DFT results

We ran r²SCAN on CoMg₅ (C2/m) and found that its Mg–Co nearest-neighbor distance is 2.68 Å and its shortest Mg–Mg distance is 2.98 Å.
When C₉H₁₂ClN₃O₄ (P1̄) is calculated with r2SCAN+rVV10, the H–Cl nearest-neighbor distance is 2.09 Å.